crystal	space group	functional	remark	result
Ir$_3$W$_4$Ti	P$\bar{6}$m2	r²SCAN	-	unit cell volume (Z = 1) 121.1 Å³
CaPdF6	R-3m	r²SCAN	-	unit cell volume (hexagonal axes, 24 atoms) 292.6 Å³
Sn$_3$Si$_5$	P1	AM05	-	unit cell volume (8 atoms) 202.7 Å³
RuNiCo$_2$Si$_8$	Pmm2	r²SCAN	-	unit cell volume (Z = 1) 158.2 Å³
RuSnS	P2$_1$/c	PBE	-	unit cell volume (12 atoms) 231.2 Å³
Bi$_2$FeNb$_6$	P$\bar{6}$2m	PET-OMat-S (machine-learned potential)	-	unit cell volume 176.8 Å³; number of atoms in the cell 9; volume per atom 19.65 Å³
SnIn$_4$Te$_4$	I$\bar{4}$	r2SCAN+rVV10	-	unit cell volume 646.0 Å³; number of atoms in the cell 18
Ga$_2$CaSe$_4$	Cc	r2SCAN+D3	-	unit cell volume (Z = 4) 708.4 Å³
AgHfSc	P2$_1$/m	PBEsol	-	unit cell volume 119.9 Å³; number of formula units Z 2
PdNiGe$_2$	Pmn2$_1$	r²SCAN	-	unit cell volume 118.4 Å³; number of atoms in the cell 8
Pd$_3$Sb	I$\bar{4}$	LDA	-	unit cell volume (Z = 8) 519.8 Å³
CsCl-type AuTm	-	PBE+D3	-	unit cell volume (2 atoms) 43.14 Å³
orthorhombic NaBF$_4$	-	r²SCAN	-	unit cell volume (24 atoms) 280.3 Å³
Al2PSb	I-42d	LDA	-	unit cell volume (16 atoms) 380.4 Å³; volume per atom 23.78 Å³
MnFeGa	P63/mmc	r²SCAN	-	unit cell volume (6 atoms) 80.04 Å³
Zr$_2$Se$_2$S	R$\bar{3}$m	r2SCAN+rVV10	-	unit cell volume (hexagonal axes) 332.1 Å³; number of atoms in the cell 15
Pr$_5$P$_4$S	Immm	PET-OMat-S (machine-learned potential)	-	unit cell volume 519.1 Å³; number of formula units Z 2; volume per atom 25.96 Å³
Be$_2$Cd$_2$S$_3$Te	P3m1	PBE	-	unit cell volume 175.9 Å³; number of formula units Z 1
HfAgBaNaS$_4$	I$\bar{4}$	HSE06	-	unit cell volume 415.8 Å³; number of atoms in the cell 16
BiCdTl$_3$	P2$_1$/m	OFR2	-	unit cell volume 283.1 Å³; number of atoms in the cell 10
CoMn	Cmmm	PET-OMat-S (machine-learned potential)	not the ground state	unit cell volume 130.1 Å³; number of formula units Z 6; volume per atom 10.84 Å³
ZrWGe$_2$Si$_2$	Amm2	LDA	-	unit cell volume (Z = 4) 365.9 Å³
zinc-blende CuI	-	r2SCANh	-	unit cell volume (Z = 4) 220.2 Å³
BeBiI$_4$	P422	r2SCAN+rVV10	-	unit cell volume (12 atoms) 456.1 Å³; volume per atom 38.01 Å³
cubic perovskite TiSrO$_3$	-	PBEsol	-	unit cell volume (5 atoms) 59.68 Å³
BaSiO$_3$	P4mm	r2SCAN+rVV10	-	unit cell volume 61.90 Å³; number of atoms in the cell 5
NbKO$_3$	R$\bar{3}$	r2SCAN+D3(BJ)-ATM	-	unit cell volume (hexagonal axes) 451.2 Å³; number of formula units Z 6
HfSnO$_3$	R3m	r2SCAN-L	-	unit cell volume (hexagonal axes, 15 atoms) 214.7 Å³; volume per atom 14.31 Å³
epsilon-FeSi	P213	PBEsol	-	unit cell volume 85.53 Å³; number of atoms in the cell 8; volume per atom 10.69 Å³
W$_6$Ta$_5$Ti	Immm	r²SCAN	-	unit cell volume (Z = 2) 399.8 Å³; volume per atom 16.66 Å³
RuMn$_8$Mo$_3$	P3m1	r²SCAN	-	unit cell volume (12 atoms) 158.4 Å³
Co$_7$V$_5$	C2/m	PBEsol	-	unit cell volume 263.8 Å³; number of atoms in the cell 24